DFT results

Crystal  Space group  Theory  Cell volume V [Å³]  Number of atoms in the cell
LaCuNiGe2  I-4m2, no. 119  MACE-MPA-0 (machine-learned potential)  179.2  10